When BaAg2 (space group Cmmm) is calculated with r2SCAN+rVV10, the unit cell volume (Z = 2) is 173.3 Å³.